| compound | symmetry | case | theory | remark | result |
|---|---|---|---|---|---|
| Mn₂CoAl₃ | P4/mmm, #123 | - | DFT (r2SCAN) | - | volume 13.0 Å³ per atom |
| VSb₂ | Fddd, #70 | - | DFT (r2SCAN) | - | net magnetization 0.00 μB per atom |
| Zn₂Al₃CrO₈ | R3̄m, #166 | - | r2SCAN+U | - | mh* (ab plane) 7.2 m_0; hole mass parallel to the c-axis 15 m_0 |
| K₂CaCeTe₄ | P2/m, #10 | - | r2SCAN+rVV10 shifted to the HSE06 gap | - | refractive index in the long-wavelength limit 2.52; high-frequency relative permittivity 6.36; refractive index at a wavelength of 589 nm 3.41; double refraction at long wavelengths 0.282; Δn(589 nm) 1.052; absorption threshold for vertical transitions at α = 1 μm⁻¹ 1.69 eV |
| HfZrO₄ | Pc, #7 | Al on the Hf site complexed with Mg on the Hf site, chemically ordered alloy | hybrid DFT (HSE06) | the host may rearrange around Al_Hf–Mg_Hf(+1); a lower state of Al_Hf–Mg_Hf(+1) may be missing; the host may rearrange around Mg_Hf(+1); a lower state of Mg_Hf(+1) may be missing | pair binding energy (isolated defects minus complex) for Al(Hf)[0] + Mg(Hf)[+1] → (Al(Hf)-Mg(Hf))[+1] 1.47 eV |
| PrOsPO | P4/nmm, #129 | - | DFT (r2SCAN) | - | electronic DOS at the Fermi energy 0.18 per eV per atom |
| Ba₂SrTeO₆ | R3̄, #148 | F on the O site, optimal growth conditions for forming the defect | r2SCAN with HSE06 band edges | - | ΔHf (EF = E_VBM + Eg/2) 0.89 eV |
| Zn₂TiO₄ | Fd3̄m, #227 | - | DFT (r2SCAN) | - | Zn-projected ⟨ωph⟩ 175 1/cm; Ti-projected ⟨ωph⟩ 364 1/cm; O-projected ⟨ωph⟩ 415 1/cm |
| KCu₂NbSe₄ | Ama2, #40 | W on the Nb site | r2SCAN+rVV10 with HSE06 band edges | - | luminescence band width at room temperature for capture of a hole by the defect with charge 0 0.24 eV |
| bilayer with PtSe₂ on top of ZrSeS | - | - | r2SCAN+rVV10 with HSE06 band edges | - | conduction band lineup (PtSe₂ measured from ZrSeS) 0.705 eV |
| C₁₅H₁₂CoN₆O₃ | P1̄, #2 | - | r2SCAN+rVV10 | - | electron effective mass m* 21.00 m_0 |
| RuRh₂Ga₄ | I4/mmm, #139 | - | DFT (r2SCAN) | metallic, and in good metals electrons carry most of the heat | bulk-to-shear modulus ratio 2.36; P-wave velocity VP 5.50 km s⁻¹; shear-wave speed cs 2.86 km s⁻¹; mean sound speed 3.20 km s⁻¹; Debye temperature θD 387 K; κ_min 1.0 W m⁻¹ K⁻¹ |
| Y₅Th₂Sc₂ | Cmcm, #63 | - | r2SCAN+rVV10 | the magnetic order is undecided | net magnetization 0.17 μB per atom |
| Bi₃SnO₇ | C222₁, #20 | - | DFT (r2SCAN) | - | mh* along a 2.4 m_0; hole mass parallel to the c-axis 8.7 m_0; hole effective mass along b 12 m_0 |
| VPd₆Au₂ | C2/m, #12 | under +4.5% shear between [001] and [010] | PBEsol+DMFT | - | largest screened d-shell local moment in the paramagnetic phase 1.639 μB; largest instantaneous d-electron local moment 2.395 μB; ratio of the quasiparticle effective mass to the band mass 1.967 |
| Sr₂FeTcO₆ | I4/m, #87 | - | r2SCAN+U | - | net magnetization 0.30 μB per atom |
| Sm₂PdGa₃ | Cm, #8 | - | DFT (r2SCAN) | - | elastic shear modulus 46 GPa; Young's modulus E 116 GPa |
| NbNi₂ | Cmcm, #63 | (001) plane strained biaxially by +0.8% | rMGGAC | doubtful: the run may have ended in a false, metastable or unconverged electronic or spin state | density of states N(E) averaged over approximately EF ± 0.2 eV 0.618 states/eV per atom |
| MgAg2Ga3 | Pmc21 | - | DFT (r2SCAN) | - | mean Bader basin volume V_Bader of Mg 6.4 Å3; mean Bader basin volume V_Bader of Ag 20.1 Å3; mean Bader basin volume V_Bader of Ga 19.9 Å3 |
| HfTiGe₂O₈ | C2/m, #12 | - | DFT (r2SCAN) | - | bulk modulus B0 240 GPa |
| Ta₂PtAl | Immm, #71 | - | DFT (r2SCAN) | - | imaginary part of the dielectric constant due to interband transitions at 3 eV 15; imaginary part of the dielectric constant due to interband transitions at 5 eV 11 |
| Im3̄m Na (110)/P6/mmm ZrB₂ (112̄0) interface, coincidence cell 3 | - | - | r2SCAN+rVV10 | - | ideal work of separation (W_sep) 1.66 J/m²; minimum distance across the interface d_min 2.73 Å; contact potential difference -1.22 eV |
| SrPd | P6₃/mmc, #194 | - | DFT (r2SCAN) | - | magnitude of the Pd quadrupole coupling constant 216 MHz; highest Pd NQR frequency 64.8 MHz |
| Cu₂MgSiSe₄ | I4̄2m, #121 | - | r2SCAN shifted to the HSE06 gap | - | calculated absorption onset relative to the band gap 0.07 eV; absorption threshold for vertical transitions at α = 10 μm⁻¹ 2.99 eV; direct optical absorption coefficient α at λ = 589 nm 1.2 per μm; maximum theoretical PV efficiency for a 0.5-micrometer-thick absorber (direct absorption only) 19.9 % |